r2SCAN run on AlSc4N5 (space group R-3m) finished: conventional cell volume (hexagonal axes) = 324.7 Å³, number of formula units Z = 3, volume per atom = 10.82 Å³
MACE-MPA-0 (machine-learned potential) run on In1 Na1 O1 (space group P4/mmm) finished: conventional cell volume (3 atoms) = 50.21 Å³